Computed values

formula, symmetry, case, functional, formation energy with Fermi level at valence band top (charge +1) [eV], formation energy with Fermi level at valence band top (charge -1) [eV]
CuAlSnSe4, I-4, "Sn on Al's site, in the growth that favours it most", r2SCAN+rVV10 with HSE06 band edges, -0.46, 2.34